compound & space group & method & result \\
\hline
trigonal Na2Ta2SeS3 & P3m1, No. 156 & DFT (r2SCAN) & m_h* (ab plane) 0.79 m₀; hole effective mass along c 0.46 m₀ \\
Na2Ca2(CO3)3 & Amm2 & DFT (r2SCAN) & effective hole mass parallel to a 1.5 m₀; hole effective mass along c 5.0 m₀; effective hole mass parallel to b 7.0 m₀ \\
trigonal K3PaSn2O6 & P-3m1, No. 164 & DFT (r2SCAN) & m_h* (ab plane) 1.6 m₀; hole effective mass along c 3.7 m₀ \\
triclinic GaPTeS3 & P1, No. 1 & r2SCAN+rVV10 & hole mass m_h at 14 degrees from [1−11] 0.47 m₀; hole mass m_h at 8 degrees from [1−1−1] 1.1 m₀; hole mass m_h at 8 degrees from [111] 1.8 m₀ \\
hexagonal CsRbGd2S4 & P-6m2, No. 187 & r2SCAN+rVV10 & m_h* (ab plane) 0.91 m₀; hole effective mass along c 21 m₀ \\
Sr2ZnO3 & Pnma & DFT (r2SCAN) & hole effective mass along c 2.6 m₀; effective hole mass parallel to a 2.9 m₀; effective hole mass parallel to b 4.7 m₀ \\
monoclinic Ca2YRuO6 & Pc, No. 7 & DFT (r2SCAN) & hole band mass in a direction inclined at 16° to [001] 7.3 m₀; m_h at 16° to the (100) plane normal 13 m₀; effective hole mass parallel to b 22 m₀ \\
tetragonal osmium tetroxide & I-42m, No. 121 & r2SCAN+rVV10 & m_h* (ab plane) 5.3 m₀; hole effective mass along c 16 m₀ \\
monoclinic Tl2Bi2USe6 & C2/m, No. 12 & r2SCAN+rVV10 & hole band mass in a direction inclined at 18° to [100] 2.3 m₀; hole effective mass at 18 degrees from the direction perpendicular to the ab plane 15 m₀; effective hole mass parallel to b 22 m₀ \\
CrVO4-type InPO4 & Cmcm & DFT (r2SCAN) & effective hole mass parallel to a 1.1 m₀; hole effective mass along c 2.0 m₀; effective hole mass parallel to b 2.5 m₀ \\
tetragonal RbTl(SeH)2 & I4/m, No. 87 & r2SCAN+rVV10 & m_h* (ab plane) 0.70 m₀; hole effective mass along c 0.96 m₀ \\
triclinic Li2VF5·H2O & P-1, No. 2 & r2SCAN+U & hole effective mass along b* 18 m₀ \\
SrGa2I4 & C2/m & r2SCAN+rVV10 & hole band mass in a direction inclined at 9° to [100] 0.66 m₀; hole effective mass at 9 degrees from the direction perpendicular to the ab plane 1.3 m₀; effective hole mass parallel to b 2.2 m₀ \\
EuScO3 & Pnma & DFT (r2SCAN) & hole effective mass along c 2.8 m₀; effective hole mass parallel to a 3.6 m₀; effective hole mass parallel to b 12 m₀ \\
rhombohedral nickel trifluoride & R-3, No. 148 & r2SCAN+U & m_h* (ab plane) 8.3 m₀; hole effective mass along c 6.0 m₀ \\
triclinic C4H6N6O6 & P-1, No. 2 & r2SCAN+rVV10 & hole mass m_h at 11 degrees from [1−11] 1.5 m₀; hole band mass in a direction inclined at 30° to [100] 2.4 m₀; hole mass m_h at 12 degrees from [111] 5.2 m₀ \\
triclinic C6H12Li2O12S2 & P-1, No. 2 & r2SCAN+rVV10 & hole mass m_h at 2 degrees from [10−1] 3.9 m₀ \\
monoclinic MgMn3O(PO4)3 & P21/m, No. 11 & r2SCAN+U & effective hole mass parallel to b 10 m₀ \\
rhombohedral NaBa3TaS6 & R-3c, No. 167 & r2SCAN+rVV10 & m_h* (ab plane) 2.9 m₀; hole effective mass along c 1.6 m₀ \\
VO & Pmmn & r2SCAN+U & effective hole mass parallel to b 2.7 m₀; effective hole mass parallel to a 3.1 m₀; hole effective mass along c 37 m₀ \\
orthorhombic Li2AgTcF8 & Cmmm, No. 65 & DFT (r2SCAN) & effective hole mass parallel to b 20 m₀; effective hole mass parallel to a 20 m₀ \\
minium (lead(II,IV) oxide) & - & DFT (r2SCAN) & m_h* (ab plane) 1.8 m₀; hole effective mass along c 1.5 m₀ \\
orthorhombic ordered HgI0.5Br1.5 & Pmm2, No. 25 & r2SCAN+rVV10 & effective hole mass parallel to a 0.47 m₀; hole effective mass along c 11 m₀; effective hole mass parallel to b 42 m₀ \\
triclinic LaCe2I6 & P-1, No. 2 & r2SCAN+rVV10 & hole mass m_h at 6 degrees from [011] 1.4 m₀; m_h at 6° to the (100) plane normal 3.3 m₀ \\